Simulation summary

DFT (r2SCAN) run on HfTa2B7 (C2/m) finished: volume of the unit cell = 364.4 Å³, number of formula units Z = 4, volume per atom = 9.110 Å³
RPBE run on cubic barium zirconate (Pm-3m, cubic) finished: volume of the unit cell (Z = 1) = 77.26 Å³
MACE-MPA-0 (machine-learned potential) run on NiCs2F4 (I4/mmm, tetragonal) finished: volume of the unit cell (14 atoms) = 275.6 Å³, volume per atom = 19.69 Å³
DFT (PBEsol) run on Au (gold) finished: volume of the unit cell (4 atoms) = 68.03 Å³, volume per atom = 17.01 Å³
PET-OMat-S (machine-learned potential) run on rocksalt chromium nitride (remark: not the ground state) finished: volume of the unit cell = 70.34 Å³, number of formula units Z = 4
DFT (PBEsol) run on C40 chromium disilicide finished: volume of the unit cell = 104.3 Å³, number of atoms in the cell = 9
DFT (r2SCAN) run on YB3C (P4/mbm, tetragonal) finished: volume of the unit cell = 189.4 Å³, number of formula units Z = 4
r²SCAN+U run on PuTh3O8 (R-3m, rhombohedral) finished: volume of the unit cell (hexagonal axes, 36 atoms) = 514.4 Å³